DFT results

Task: estimate the SevenNet-l3i5 (machine-learned potential) result for TaNb3N4 [P-6m2].
Answer: cell volume V 87.32 Å³ and number of atoms in the cell 8

Task: estimate the HSE06+D3 result for PS2 [C2/m, no. 12].
Answer: unit cell volume 257.0 Å³ and number of atoms in the cell 12

Task: estimate the SevenNet-l3i5+D3(BJ) (machine-learned potential) result for O2BrF [Cc, no. 9].
Answer: volume of the conventional unit cell (Z = 4) 259.6 Å³

Task: estimate the optB88-vdW result for AlRhPdZn [F-43m, no. 216].
Answer: unit cell volume 223.3 Å³, number of formula units Z 4 and volume per atom 13.96 Å³

Task: estimate the r2SCAN meta-GGA result for Mg2SbN3 [C2/c, no. 15].
Answer: cell volume V (Z = 4) 303.8 Å³

Task: estimate the DFT (PBEsol) result for Hf3Nb2Cr3N8 [Pm].
Answer: volume of the conventional unit cell 161.9 Å³ and number of formula units Z 1

Task: estimate the DFT (PBEsol) result for Fe8Sn [I4/mmm, no. 139].
Answer: volume of the unit cell (18 atoms) 216.6 Å³

Q: What does MACE-MPA-0 (machine-learned potential) give for Mn2Nb2Cr3Ru [Pmmm, no. 47]?
A: The unit cell volume is 113.5 Å³, the number of formula units Z is 1 and the volume per atom is 14.18 Å³.

Q: What does HSE06 hybrid DFT give for KRb3Li4Te4 [Fmm2, no. 42]?
A: The conventional cell volume is 1530 Å³ and the number of formula units Z is 4.

Task: estimate the AM05 result for GaAlN2 [P3m1, no. 156].
Answer: conventional cell volume (8 atoms) 88.12 Å³ and volume per atom 11.02 Å³

Task: estimate the rev-vdW-DF2 result for FeC2N2Te2 [C2/m].
Answer: conventional cell volume (Z = 2) 256.1 Å³ and volume per atom 18.29 Å³

Task: estimate the OFR2 result for CoO [P42/mmc, no. 131].
Answer: unit-cell volume 37.04 Å³ and number of atoms in the cell 4

Task: estimate the AM05 result for MgTiGa2 [P4/mmm].
Answer: unit cell volume (4 atoms) 63.74 Å³ and volume per atom 15.94 Å³

Task: estimate the DFT-LDA result for CoPd [P63/mmc, no. 194].
Answer: unit cell volume (4 atoms) 49.64 Å³

Task: estimate the DFT (PBEsol) result for Pt5B4 [P63/mmc, no. 194].
Answer: unit cell volume 207.0 Å³, number of formula units Z 2 and volume per atom 11.50 Å³

Q: What does r2SCAN meta-GGA give for La2GaP [Cmcm]?
A: The conventional cell volume is 458.4 Å³ and the number of atoms in the cell is 16.

Q: What does r2SCAN meta-GGA give for Hf4Nb2Pt6In4SnSb [C2, no. 5]?
A: The unit cell volume (Z = 2) is 756.0 Å³.

Q: What does PET-MAD-S 1.6 (machine-learned potential) give for TiV2H4 [I41/a]?
A: The unit cell volume is 206.7 Å³ and the number of atoms in the cell is 28.

Q: What does r2SCAN meta-GGA give for MnBe4Zn [F-43m, no. 216]?
A: The unit cell volume is 232.6 Å³ and the number of formula units Z is 4.

Task: estimate the PBE+D2 result for cubic diamond (C).
Answer: volume of the unit cell 45.24 Å³ and number of atoms in the cell 8

Task: estimate the PET-MAD-S 1.6 (machine-learned potential) result for W2HfSnTe8 [C2/m, no. 12].
Answer: volume of the unit cell 726.8 Å³ and number of atoms in the cell 24

Task: estimate the PBE+D3 result for InGaAs2 [P3m1].
Answer: unit cell volume (4 atoms) 105.4 Å³

Q: What does DFT (PBEsol) give for NaBaSrO6Cl [F-43m, no. 216]?
A: The cell volume (40 atoms) is 492.0 Å³.

Task: estimate the PET-OMat-S (machine-learned potential) result for InBSb2 [P-4m2, no. 115].
Answer: unit cell volume (8 atoms) 211.1 Å³